DFT results

TiVCr (space group I4mm) was studied in r²SCAN, where its calculated bandgap equals 0.00 eV. Within GGA-PBEsol, UPO (space group P4/nmm) is found to have a frequency of the lowest Γ-point optical mode (negative values denote imaginary frequencies) of 93.02 cm^-1. Within r²SCAN, Ti2Al4C5 (space group R-3m) is found to have a ΔE for the lowest-energy site swap of two unlike atoms of 1.80 eV. Within phonons alone in r2SCAN, at 300 K, Sc5GeS5 (space group C2/m) is found to have a r2SCAN electron mean free path at room temperature, including any spin-orbit correction of 12.5 nm and a ρ_ph(300 K) of 26.21 uOhm cm. Within r2SCAN+rVV10, RbAgZnCl4 (space group P21/m) is found to have a V_zz(Rb) of -1.83 ×10²¹ V/m², an EFG asymmetry (Rb) of 0.23, a size of the Rb NMR quadrupolar coupling C_Q of 5.90 MHz, a highest ν_NQR(Rb) of 2.98 MHz, a V_zz(Ag) of -4.99 ×10²¹ V/m² and an EFG asymmetry (Ag) of 0.73. Within r2SCAN + spin-orbit coupling, Sn4Te3Se (space group Cmmm) (remark: The undoped crystal's own electrons and holes change the coefficient by 10 μV/K or more up to 10¹⁹ per cm³ at 300 K, up to 10¹⁹ at 600 K and up to 10²⁰ at 900 K, and the second set's often at heavier doping and lower temperature too. Those values, of which some even have their sign reversed, hang on the overlap, and on giving electrons and holes the same relaxation time. r2SCAN can close a real gap. HSE06 gives these bands no gap) is found to have an undoped electrical conductivity over relaxation time along the a axis at room temperature of 3.2 ×10¹⁸ per Ω m s, an undoped electrical conductivity over relaxation time along the a axis at 600 K of 5.8 ×10¹⁸ per Ω m s, an undoped electrical conductivity over relaxation time along the a axis at 900 K of 11 ×10¹⁸ per Ω m s, a σ_b/τ (undoped, 300 K) of 2.1 ×10¹⁸ per Ω m s, a σ_b/τ (undoped, 600 K) of 4.2 ×10¹⁸ per Ω m s and a σ_b/τ (undoped, 900 K) of 8.9 ×10¹⁸ per Ω m s. Within r²SCAN, Nb4B3C2 (space group Cmcm) is found to have a compression modulus of 295 GPa. C40 WSi2 was studied in WC (remark: doubtful: the gap is so narrow that the bands may be crossed or inverted), where its calculated bandgap equals 0.02 eV. In experiments on WSi2 (hexagonal, P6222), the band gap is 0.4 eV (film, thermal gap from intrinsic region above 800 K, metastable phase, sheet resistivity vs temperature). Within r²SCAN, the Chevrel-phase TlMo6S8(11-20) surface (terminated by S over MoS) is found to have a direction-averaged surface stress (tensile positive) of 0.8 N/m. Within r2SCAN+D3(BJ), Cr2S3Se (space group P3m1) (+1% biaxial strain in the (0001) plane, other dimensions held) is found to have a mean nearest-neighbor separation of 2.310 Å, a shortest center-to-vertex distance in the Cr coordination polyhedron of 2.284 Å and a longest center-to-vertex distance in the Cr coordination polyhedron of 2.402 Å. Within r²SCAN, Sr2NiAu (space group Amm2) is found to have a density of states at the Fermi level of 0.47 per eV per atom. Within HSE06, wadsleyite (Mg2SiO4) (space group Imma) is found to have a calculated minimum vertical gap between the valence and conduction bands of 6.66 eV. Measurements on Mg2SiO4 (forsterite, Pnma) find a band gap of 8.7 eV (300 K, normal-incidence specular reflectance). Cs2AuBr (space group R3m) was studied in GGA-PBEsol, where its frequency of the lowest Γ-point optical mode (negative values denote imaginary frequencies) equals 41.93 cm^-1. Cs2RbNpBr6 (space group P21/c) was studied in r2SCAN+rVV10, where its neptunium site moment equals 3.76 μB. Within r²SCAN, Ca2Co2GeN (space group Immm) is found to have a compression modulus of 87 GPa. Y3Au2Zn2Si4 (space group Immm) was studied in r²SCAN, where its elastic shear modulus equals 58.1 GPa, its Young's modulus equals 147 GPa, its Poisson's ratio equals 0.27, its volumetric mass density equals 7.15 g cm⁻³, its bulk modulus equals 103 GPa and its universal anisotropy factor A_U equals 0.10. Within r²SCAN, the KGdMo2O8(01-1) surface (space group P-1) (terminated by O over O and 2 O) is found to have a change in distance of the outermost O atoms from the slab midplane on relaxation of 0.28 Å. Within r²SCAN, Sc6Pt2O (space group P21/c) is found to have a nearest-neighbour Sc–O distance of 2.20 Å and a nearest-neighbour Sc–Pt distance of 2.73 Å. The O interstitial in Hf2TaC2 (space group C2/c) was studied in GGA-PBEsol, where its binding energy (BE) of one additional O atom equals 4.93 eV, its volume change on inserting one O atom equals -1.1 Å³ and its change in total magnetic moment of the cell on adding one O atom equals 0.00 μB. Within r²SCAN, Y2CuAgSn2 (space group Pm) is found to have a density of states at the Fermi level of 0.13 per eV per atom. Rb2CdP2O6 (space group R-3m) was studied in r²SCAN, where its E above hull equals 34 meV atom⁻¹, its E_coh per atom equals 4.59 eV atom⁻¹ and its volumetric mass density equals 4.40 g cm⁻³. Within r2SCAN+rVV10 with HSE06 band edges, Mg on Ag's site in AgMg2AlTe4 (space group I-42m) (in the growth that favours it most) (remark: further charges may be stable) is found to have a defect formation energy with E_F halfway between the VBM and CBM of 0.46 eV. CoFeAlO4 (space group P4122) was studied in r2SCAN+U, where its hole effective mass m_h* in the (001) plane equals 1.8 mₑ and its m*_h,∥c equals 6.1 mₑ. Ag3Rh(PO4)2 (space group C2/m) was studied in r2SCAN + spin-orbit coupling, where its S_undoped(900 K) with DOS scattering equals -811 μV K⁻¹.